Calculated properties

Task: estimate the DFT (r2SCAN) result for a Cd(Lu) center in LiLuC2O6 (R-3) (1-in-4 replacement).
Answer: net spin magnetic moment per cell 1 μ_B and largest single-site spin moment (m_max) 0.059 μ_B

Q: What does r2SCAN+U give for Na2RaCoV2O8 (P-3)?
A: The conduction-band effective mass is 3.00 m_e.